Computed values

[HSE06 hybrid DFT] tetragonal MgTiCuIn (space group #99): lowest zone-centre optic mode frequency (negative when imaginary) = 94.64 cm^-1
[r2SCAN meta-GGA] tetragonal AgAuIn2 (space group #123), at 10 GPa: lowest zone-centre optic mode frequency (negative when imaginary) = 69.46 cm^-1
[SevenNet-l3i5 (machine-learned potential)] YScZnNi (space group F-43m): lowest zone-centre optic mode frequency (negative when imaginary) = 50.04 cm^-1
[PET-OMat-S (machine-learned potential)] Ga3AlP2Sb2 (space group P3m1), +2% uniaxial strain along [11-20]: lowest zone-centre optic mode frequency (negative when imaginary) = 39.10 cm^-1
[DFT (PBEsol)] cubic HfMnAuRh (space group #216): lowest zone-centre optic mode frequency (negative when imaginary) = 86.93 cm^-1
[PET-OMat-S (machine-learned potential)] orthorhombic Ta4ReWMnCu (space group #25): lowest zone-centre optic mode frequency (negative when imaginary) = 55.01 cm^-1
[DFT (PBEsol)] monoclinic ordered Ga0.5Sc0.5YN2 (space group #8): lowest zone-centre optic mode frequency (negative when imaginary) = 65.70 cm^-1
[r2SCAN meta-GGA] orthorhombic Cu2HgGeS2Te2 (space group #42): lowest zone-centre optic mode frequency (negative when imaginary) = 18.11 cm^-1